We ran r2SCAN on Ge in dilute solid solution in Ti3NbC2 [R-3m, No. 166] and found that its solution energy of Ge on the C site is 0.78 eV, its E_sol(Ge_C) at the solubility limit is 2.83 eV and its relaxation volume of Ge on the C site is 10.2 Å^3.